formula	space group	method	shortest Pa–Te distance [Å]	shortest Sn–Te distance [Å]	shortest Na–Te distance [Å]
Na₃PaSn₂Te₆	C2/m	r²SCAN+rVV10	3.01	3.14	3.20